Computed values

| Compound | Space group | Method | Remark | Magnetic moment [μB/formula unit] |
|---|---|---|---|---|
| GaSi | P-3m1 | r²SCAN | - | 0.00 |
| praseodymium cobalt germanide (PrCoGe$_3$) | I4mm, No. 107 | r²SCAN | 4f moments left out | 0.00 |
| Sc$_2$Mn$_2$N$_3$Cl$_3$ | P$\bar{6}$m2, No. 187 | LDA | another spin order may be lower | 6.75 |
| RbPaO3 | Pm-3m | r²SCAN | - | 0.00 |
| cesium zirconium bromide (Cs$_3$Zr$_2$Br$_9$) | R3m, No. 160 | r2SCAN+rVV10 | - | 0.00 |
| La-Lu-Mg compound LaLuMg$_2$ | Fm$\bar{3}$m, No. 225 | r²SCAN | - | 0.00 |
| CdCl2-type CoCl$_2$ | R$\bar{3}$m, No. 166 | r2SCAN+D4 | in its own antiferromagnetic order | 0.00 |
| aluminum boride (AlB) | C2/m, No. 12 | r²SCAN | - | 0.00 |
| scandium rhenium oxide (Sc$_6$ReO$_{12}$) | R$\bar{3}$, No. 148 | HISS | other calculations of this phase find no net moment | 1.00 |
| Ge$_3$MoN$_3$ | P$\bar{3}$m1, No. 164 | r²SCAN | - | 0.00 |
| magnesium hafnium oxide (MgHfO$_3$) | R32, No. 155 | PBE0 | - | 0.00 |
| A-site-ordered perovskite YMn3Al4O12 | - | LDA | not the ground state | 12.0 |
| Ir-Zn-Sn compound Ir$_2$Zn$_3$Sn$_5$ | P1, No. 1 | r²SCAN | - | 0.00 |
| zirconium titanium oxide (ZrTiO$_3$) | P2$_1$, No. 4 | r2SCAN+U | - | 0.00 |
| K2Mo5ReS6 | #6 | r2SCAN+rVV10 | - | 0.00 |
| copper chromium telluride (CuCrTe$_2$) | R$\bar{3}$m, No. 166 | LDA | another spin order may be lower | 3.02 |
| lanthanum copper technetium oxide (La$_2$CuTcO$_6$) | P2$_1$/c, No. 14 | r2SCAN+rVV10 | - | 0.00 |
| HfV2O | Cmmm | r²SCAN | another spin order may be lower | 1.03 |
| ZnCrTeO$_6$ | P4$_2$nm, No. 102 | r2SCAN+U | - | 2.00 |
| NdBiO$_2$Te | P2$_1$/m, No. 11 | PBEsol | another spin order may be lower | 3.0 |
| BaB2O4 | Pbcn | r²SCAN | - | 0.00 |
| Ba3P4O13 | P-1 | PBE | - | 0.00 |
| Sc-Al compound Sc$_5$Al$_3$ | I4/mmm, No. 139 | r²SCAN | - | 0.00 |
| Zr-Ni-Ir-Al compound ZrNiIrAl | F$\bar{4}$3m, No. 216 | r²SCAN | - | 0.00 |
| tin molybdenum oxide (Sn$_2$MoO$_7$) | P1, No. 1 | r2SCAN+rVV10 | - | 0.00 |
| Fe-Co-Ir compound FeCo$_2$Ir$_2$ | I4/mmm, No. 139 | r²SCAN | - | 9.18 |
| YOI | P4/nmm, No. 129 | r2SCAN+D4 | - | 0.00 |
| gadolinium gallium oxide (Gd$_3$GaO$_6$) | Cmc2$_1$, No. 36 | r²SCAN | the magnetic order is undecided | 0.00 |
| Fe$_5$SbAs$_3$ | Imm2, No. 44 | PBEsol | another spin order may be lower | 6.89 |
| Hf2CdN | P63/mmc | r²SCAN | - | 0.00 |
| TiBiFe2O6 | #146 | PBEsol | - | 0.13 |
| barium lanthanum iron oxide (BaLaFeO$_4$) | I4mm, No. 107 | PBEsol | other calculations of this phase find no net moment | 3.44 |